Simulation summary

Within r²SCAN + SOC, V2Mn3Ga3 (space group Immm) is found to have a magnetic hardness parameter of 1.23, a bound on the energy product of 26 kJ/m³ and a spin magnetisation of 0.36 T.